crystal  symmetry  system  lab value  method  calculated band gap [eV]
hexagonal molybdenum(VI) oxide  P6₃/m, #176  start: r²SCAN  MoO3 (Pnma): optical gap = 3.05 eV (direct edge, optical spectra)  GW (G0W0@r2SCAN)  5.03